Simulation summary

formula, space group, system, functional, "mean lattice thermal conductivity at 300 K by the Boltzmann equation in HSE06, with one element's mass changed [W/(m K)]", "lattice thermal conductivity in its best direction at 300 K by the Boltzmann equation in HSE06, with one element's mass changed [W/(m K)]", "lattice thermal conductivity in its worst direction at 300 K by the Boltzmann equation in HSE06, with one element's mass changed [W/(m K)]", "ratio of the best direction's lattice thermal conductivity to the worst's at 300 K by the Boltzmann equation in HSE06, with one element's mass changed", "mean lattice thermal conductivity with one isotope of each element at 300 K by the Boltzmann equation in HSE06, with one element's mass changed [W/(m K)]", "mean width of the phonons, as a share of their frequency, at 300 K by the Boltzmann equation in HSE06, with one element's mass changed [%]"
RaZnOS, No. 63, "temperature: 300, mass of: Ra, mass: 137.3", "Boltzmann equation in the hybrid HSE06, with Ra's mass set to 137.3", 3.04, 3.94, 2.21, 1.78, 3.06, 3.23